Computed values

| Compound | Symmetry | Case | Method | Remark | Result | lab value |
|---|---|---|---|---|---|---|
| Y₃Fe₂CoNi₆ | R-3m, No. 166 | - | DFT-r2SCAN | - | nearest-neighbour Fe–Ni distance 2.41 angstrom; nearest-neighbour Co–Ni distance 2.53 angstrom; nearest-neighbour Y–Ni distance 2.88 angstrom; nearest-neighbour Y–Fe distance 2.89 angstrom | - |
| P-4m2 AlInAs2(100) [zincblende (110)] on P42/mnm FeGa3(001) | - | - | r2SCAN+rVV10 | - | work of separation per unit area 1.62 J/m^2; shortest distance across the interface 2.42 angstrom; dipole-induced potential shift at the interface 0.430 eV | - |
| Na5P3O10 | C2/c | - | r2SCAN shifted to the HSE06 gap | - | n(589 nm) at 45° from c 1.51; index of refraction for b-polarized light (589 nm) 1.52; refractive index for 589 nm light polarised at an angle of 42° to the a-axis 1.52 | Na5P3O10 (β): refractive index 1.502 (at 589 nm, greatest principal value) |
| Tl₃VF₆ | R-3m, No. 166 | - | r2SCAN+U and HSE06 | - | ion-clamped dielectric constant 2.91; lattice contribution to the permittivity ε_latt 14.9; optical refractive index 1.71; refractive index anisotropy (Δn) 0.045; normal-incidence reflectivity from ε∞ 0.068; αe 18.0 Å³ per formula unit | - |
| La₂Rh₃ZnP₄ | P-4m2, No. 115 | - | DFT-r2SCAN | - | volume-normalized absorption cross section of a small nanosphere in water (400–700 nm) 15 μm²/μm³; volume-normalized absorption cross section of a small nanosphere in water (700–1350 nm) 7.9 μm²/μm³ | - |
| Sc₂SiGeO₇ | Cm, No. 8 | -0.75% biaxial strain in the (001) plane | DFT-r2SCAN | - | unit cell dimension a 6.478 angstrom; lattice constant b 8.534 angstrom; lattice parameter c 4.839 angstrom; ρ_calc 3.845 g/cc; mean nearest-neighbour (NN) spacing 1.744 angstrom; minimum first-shell distance around Ge 1.735 angstrom | - |
| PtSeS | C2/m, No. 12 | - | r2SCAN and r2SCAN+rVV10 | - | ωLO,max 336 cm⁻¹ | - |
| melilite Sr₂CoSi₂O₇ | - | at 300 K | r2SCAN+U | - | third-order force as a percentage of the second-order force for classical thermal displacements 14; percentage of the inverse lifetime of heat-carrying phonons due to four-phonon collisions 11; percentage contribution of tunneling to thermal conductivity 18 | - |
| KZnMnBr₅ | C2/c, No. 15 | - | r2SCAN+U+rVV10 | - | hole effective mass mh* at 2° from [001] 2.9 m_e; mh* (2° from a*) 14 m_e; b-axis hole effective mass 27 m_e | - |
| Ru₂SbAs₃ | Pm, No. 6 | - | r2SCAN + spin-orbit coupling | The undoped crystal's own electrons and holes change the coefficient by 10 μV/K or more up to 10¹⁹ per cm³ at 600 K and up to 10²⁰ at 900 K, and the second set's often at heavier doping and lower temperature too. Those values hang on the gap, and on giving electrons and holes the same relaxation time. r2SCAN usually makes a gap too narrow. HSE06 gives these bands a gap of 0.64 eV | Seebeck coefficient α at room temperature without doping 174 μV K⁻¹; Seebeck coefficient α at 600 K without doping 75 μV K⁻¹; Seebeck coefficient α at 900 K without doping 31 μV K⁻¹ | - |
| LaSeF | Pnma | - | r2SCAN+rVV10 | - | per-atom electron population of the occupied F(2p) states 5.5; VBM-referenced center of mass of the occupied F 2p partial DOS -5.00 eV | - |
| CsAuTe | Pmma, No. 51 | - | HSE06 + spin-orbit coupling | - | σ/τ (undoped, 900 K) 0.00019 ×10¹⁸ per Ω m s | - |
| InSe(0001) (R3m) on top of AlInP₂(100) (P-4m2) [zincblende (110)] | - | - | r2SCAN+rVV10 | - | work of separation per unit area 0.212 J/m^2; shortest distance across the interface 3.32 angstrom; dipole-induced potential shift at the interface -0.0696 eV | - |
| ZrIrAl | Amm2 | 193Ir Mössbauer spectrum | DFT-r2SCAN | - | ⟨δ⟩ relative to Ir metal 0.79 mm/s | - |
| Sc₆MoO₁₂ | R-3, No. 148 | - | DFT-r2SCAN | - | G-modulus 79.9 GPa; modulus of elasticity in tension 209 GPa; Poisson ratio (ν) 0.31; ρ_calc 4.32 g/cc; B 179 GPa; AU 0.68 | - |
| MgCdSeS | Cc, No. 9 | - | DFT-r2SCAN | - | ρ_calc 4.007 g/cc; mean nearest-neighbour (NN) spacing 2.507 angstrom; unit cell dimension a 8.343 angstrom; lattice constant b 8.342 angstrom; lattice parameter c 7.213 angstrom; β (conventional cell) 125.1 deg | - |